Computed values

## CsCuSc2S4 [Cmcm]
r²SCAN results
conduction-band effective mass: 1.10 m_e

## Ta2Ni3Ga [P63/mmc, #194]
r²SCAN results
distance between nearest nickel atoms: 2.37 angstrom
distance between the nearest nickel and gallium atoms: 2.41 angstrom
distance between the nearest tantalum and nickel atoms: 2.78 angstrom

## lecontite (NH4NaSO4·2H2O)
r2SCAN+rVV10 and r2SCAN results
largest longitudinal piezoelectric stress constant: 0.00 C m⁻²
longitudinal piezoelectric d constant maximised over direction: 0.3 pC/N
magnitude of dh: 0.0 pC/N
highest thickness coupling coefficient k_t²: 0.0 %
maximum thickness-shear-mode (TSM) coupling coefficient k²: 0.0 %
highest e31,f under substrate clamping: 0.03 C m⁻²

## W3ReMn8 [P3m1, #156]
MACE-MPA-0 (machine-learned potential) results
elastic tensor component C44: 100.1 GPa
ν_VRH: 0.318
polycrystalline P-wave velocity: 5.427 km/s
speed of sound (shear waves, polycrystal): 2.806 km/s
Debye characteristic temperature from elastic data: 404.0 K

## tetragonal molybdenum disilicide (110)/trigonal BaMg2As2(0001) interface
r2SCAN+rVV10 results
shortest film–substrate distance: 2.58 angstrom
interface dipole potential step ΔV: 1.17 eV

## Ni5CuGe3 [P63/mcm]
r²SCAN results
ε″ (interband, 0.5 eV): 72
ε″ (interband, 0.75 eV): 30
ε″ (interband, 1 eV): 20
ε″ (interband, 1.25 eV): 20
ε″ (interband, 1.5 eV): 17
ε″ (interband, 2 eV): 13

## Gd3Au3Bi4 [I-43d, #220], Bi-site Si (Si_Bi), 1 of 16 replaced
GGA-PBEsol results
unit-cell edge length a: 10.02 angstrom
⟨d⟩ from the doped site to its 3 NNs: 2.500 angstrom
relative variation of the volume per atom: -1.085 %

## Ga3In2Bi5 [I-4m2, #119], +0.8% (100) biaxial strain
GGA-PBEsol results
average DOS within approximately ±0.2 eV of the Fermi level: 0.134 states/eV per atom
energy relative to the unstrained structure: 0.866 meV/atom
avg. in-plane stress (+ = tension): 0.509 GPa

## Y4SbSe3 [I4/mmm, #139]
r²SCAN results
spectral width of the transparent region above the lowest plasmon frequency: 0.00 eV
width of the spectral range with hyperbolic behavior: 0.00 eV
CIELAB chroma: 20
lightness index L*: 44
colour coordinate a*: 17
colour coordinate b*: -11

## WO3 (tungstic oxide) [P6, #168]
HSE results
computed minimum direct band gap: 3.83 eV
experiment: WO3 (P21/c): smallest direct gap 3.5 eV (direct optical gap, photoelectrochemical)

## Ba3Al2Ge2 [Immm, #71]
r²SCAN results
plasma frequency: 2.05 eV
vF,rms: 3.65 ×10⁵ m/s
electrical resistivity times electron MFP: 45.0 ×10⁻¹⁶ Ω m²
lowest Drude plasma frequency: 0.60 eV
maximum plasma energy ħω_p: 2.88 eV
ρ × λ (best axis): 24.1 ×10⁻¹⁶ Ω m²

## CuMgInTe3 [Cm]
an independent-particle absorption spectrum (r2SCAN+rVV10, shifted to HSE06's gap) results
computed absorption onset offset E_onset − Eg: 0.12 eV
birefringence at 589 nm: 0.492
refractive index at 589 nm: 3.24

## Sb39Te61 glass
r2SCAN+rVV10 results
remark: a learned potential made the glass
mass density: 5.852 g/cm³
Young's modulus E: 21.180 GPa
mean coordination number ⟨r⟩: 2.640
average bond length: 2.892 angstrom
E_form: 0.007 eV per atom

## Sn4HfS4Se6 [P3m1, #156], keeping the Sn4GeS4Se6 lattice
r2SCAN+D3(BJ) results
lowest Γ-point phonon frequency excluding acoustic modes (imaginary reported as negative): 13.56 cm-1

## Sc5HfAl2 [Pbam, #55]
r²SCAN results
DOS(EF): 0.81 per eV per atom

## InPSe3S [P1, #1], CB electrons
r2SCAN+SOC results
900 K Seebeck coefficient when doped to 1e+18 carriers per cubic centimeter: -642 μV/K
900 K Seebeck coefficient when doped to 1e+19 carriers per cubic centimeter: -445 μV/K
900 K Seebeck coefficient when doped to 1e+20 carriers per cubic centimeter: -255 μV/K
900 K Seebeck coefficient when doped to 1e+21 carriers per cubic centimeter: -113 μV/K